DFT results

Compound	Symmetry	Method	Result
TaIrCu2	I4/mmm	PET-MAD-S 1.6 (machine-learned potential)	unit cell volume 111.0 Å³; number of formula units Z 2
MgZn2O3	Imm2	optB88-vdW	unit cell volume 147.3 Å³; number of formula units Z 2
Pb3PdSr	No. 42	r2SCAN meta-GGA	unit cell volume (Z = 4) 585.3 Å³
GaInAl2O6	No. 146	SevenNet-l3i5+D3(BJ) (machine-learned potential)	unit cell volume (hexagonal axes, 30 atoms) 294.6 Å³